Computed values

[DFT-HSE06] Ni3Si (No. 225): unit cell volume (16 atoms) = 167.4 Å³
[r²SCAN+D3(BJ)] C14H16Cu2N8S4 (No. 2): unit cell volume = 472.0 Å³, number of atoms in the cell = 44, volume per atom = 10.73 Å³
[DFT-PBEsol] CaTiPt2Ga (No. 119): unit cell volume = 187.6 Å³, number of atoms in the cell = 10, volume per atom = 18.76 Å³
[r²SCAN+SOC] VMoN (No. 129): unit cell volume (6 atoms) = 66.08 Å³
[DFT-r2SCAN] Ni4GeSi3 (P21): unit cell volume (16 atoms) = 195.9 Å³
[PET-OMat-S (machine-learned potential)] Co3Cu2 (P3m1): unit cell volume (Z = 2) = 112.3 Å³
[DFT-r2SCAN] Sr2Ni2SbAsN (No. 1): unit cell volume = 142.6 Å³, number of atoms in the cell = 7
[DFT-r2SCAN] MoGe2C3 (No. 156): unit cell volume (Z = 1) = 73.75 Å³, volume per atom = 12.29 Å³
[r²SCAN+rVV10] NaMg2AlS4 (Pmn21): unit cell volume (16 atoms) = 363.0 Å³, volume per atom = 22.69 Å³
[DFT-r2SCAN] V5B2As (No. 140): unit cell volume (Z = 4) = 358.7 Å³
[DFT-HSE06] HfFe5 (No. 216): unit cell volume (24 atoms) = 332.6 Å³
[DFT-r2SCAN] Ti3Nb2Mn6Al (No. 164): unit cell volume = 176.5 Å³, number of formula units Z = 1